Simulation summary

With PET-OMAD-S (machine-learned potential), we obtain for Cd3Zn2Al (Cmmm) a cell volume V (Z = 2) of 224.0 Å³.
With DFT-PBEsol, we obtain for Al7Ru (Pmmm, #47) a cell volume V of 121.9 Å³, a number of atoms in the cell of 8 and a volume per atom of 15.24 Å³.
Calculations on Ge3Ti2 (C2/m, #12) with PET-OMat-S (machine-learned potential) yield a cell volume V of 164.4 Å³, a number of formula units Z of 2 and a volume per atom of 16.44 Å³.
With HSE03, we obtain for La2SSb (C2/m, #12) a cell volume V (8 atoms) of 243.3 Å³.
Calculations on FeGeTe3 (Pm, #6) with r2SCAN+rVV10 yield a cell volume V of 1086 Å³ and a number of atoms in the cell of 40.
With MACE-MPA-0 (machine-learned potential), we obtain for Al4As4Ga3N3 (Imm2, #44) (remark: doubtful: it relaxed to a cell whose proportions differ from the given one's by over 8%) a cell volume V of 479.1 Å³ and a number of atoms in the cell of 28.
With PET-MAD-S 1.6 (machine-learned potential), we obtain for ordered GaSb0.75As0.25 (P3m1, #156) a cell volume V (8 atoms) of 219.2 Å³.
Calculations on Ni4ZnZr (F-43m, #216) with vdW-DF-cx yield a cell volume V (24 atoms) of 300.1 Å³.
With r2SCAN+U+rVV10, we obtain for krautite (MnHAsO4·H2O) a cell volume V (80 atoms) of 842.4 Å³.
Calculations on HfO6VZr (P3m1, #156) with DFT-PBEsol yield a cell volume V of 90.20 Å³ and a number of formula units Z of 1.
Calculations on BaF6V (R-3, #148) with GAM (remark: doubtful) yield a cell volume V (hexagonal axes) of 353.7 Å³, a number of formula units Z of 3 and a volume per atom of 14.74 Å³.
With DFT (r2SCAN), we obtain for Cu14AuAs (Amm2) a cell volume V of 392.0 Å³ and a number of atoms in the cell of 32.
With r2SCAN+rVV10, we obtain for C2Te3Y5 (P-6m2, #187) a cell volume V of 235.4 Å³ and a number of atoms in the cell of 10.
Calculations on CuNiPtSc (Pmmm, #47) with mBEEF yield a cell volume V (Z = 1) of 55.41 Å³.
With optB88-vdW, we obtain for Hf3Si2 (P4/mbm, #127) a cell volume V (Z = 2) of 181.5 Å³.
Calculations on Mg3S5TeZn3 (P3m1, #156) with PET-OMAD-S (machine-learned potential) yield a cell volume V of 268.1 Å³ and a number of formula units Z of 1.